Task: estimate the r2SCAN result for Sr2RhCu3As4 (space group P-4m2).
Answer: avg. Bader charge (Sr) 1.41 e, avg. Bader charge (Rh) -0.43 e, avg. Bader charge (Cu) 0.07 e and avg. Bader charge (As) -0.65 e

Q: What does r2SCAN+rVV10 give for amorphous Ta74Hf26 oxide (remark: a learned potential made the glass)?
A: The harmonic cV at 100 K is 0.125 J g⁻¹ K⁻¹, the harmonic cV at 150 K is 0.182 J g⁻¹ K⁻¹, the harmonic cV at 200 K is 0.227 J g⁻¹ K⁻¹, the harmonic cV at 250 K is 0.260 J g⁻¹ K⁻¹, the harmonic cV at 300 K is 0.286 J g⁻¹ K⁻¹ and the harmonic cV at 400 K is 0.319 J g⁻¹ K⁻¹.

Task: estimate the r2SCAN result for TaNi3Zn2 (space group P4/mmm).
Answer: g(EF) 0.51 per eV per atom

Task: estimate the r2SCAN+rVV10 result for F-43m InSb(100) on P213 OsSi(100), fit 2.
Answer: ideal work of separation (W_sep) 2.33 J/m2, minimum atom–atom distance between film and substrate 2.65 angstrom and interfacial dipole -1.05 eV

Q: What does r2SCAN give for MoGa (space group P4/nmm)?
A: The absorption cross section per unit volume of a small sphere in water from 400 to 700 nm is 6.1 μm²/μm³ and the absorption cross section per unit volume of a small sphere in water from 700 to 1350 nm is 3.9 μm²/μm³.

Q: What does r2SCAN give for ZnTi6N4(010) (space group Cmcm) (2 Ti termination above Zn)?
A: The surface energy per unit area is 2.64 J/m2.

Q: What does HSE06+D3 give for a sheet of Sc2Se3 (two layers, turned 180°, Se over a deeper Se)?
A: The theoretical Eg^dir is 2.908 eV.

Q: What does r2SCAN give for cubic VN?
A: The Raman scattering efficiency of the most intense mode is 0 ×10⁻⁹ per cm per sr and the total Raman scattering efficiency S is 0 ×10⁻⁹ per cm per sr.

Task: estimate the r2SCAN result for V2Cr3Si (space group P42/mmc).
Answer: maximum local magnetic moment 1.13 Bohr magnetons, μ0M 0.00 T, magnitude of the spin polarisation of the Fermi-level density of states 0.00 % and ferromagnetic stabilization energy relative to the lowest competing magnetic order -10 meV per magnetic atom

Task: estimate the r2SCAN result for Ca2HfZrAs4 (space group P2/m).
Answer: K0 78 GPa

Q: What does HSE06+D3 give for CsInTe2 (space group C2/c) (remark: it relaxed far from the starting structure)?
A: The theoretical E_gap is 2.39 eV.
In experiments on CsInTe2 (I4/mcm), the band gap is 2.16 eV.

Q: What does HSE06 with spin–orbit coupling give for p-type conduction in AgIn2SbTe2 (space group I-4m2)?
A: The maximum S²σ/τ at 300 K is 4.7 ×10¹⁰ W/(m K² s), the maximum S²σ/τ at 600 K is 14 ×10¹⁰ W/(m K² s) and the maximum S²σ/τ at 900 K is 26 ×10¹⁰ W/(m K² s).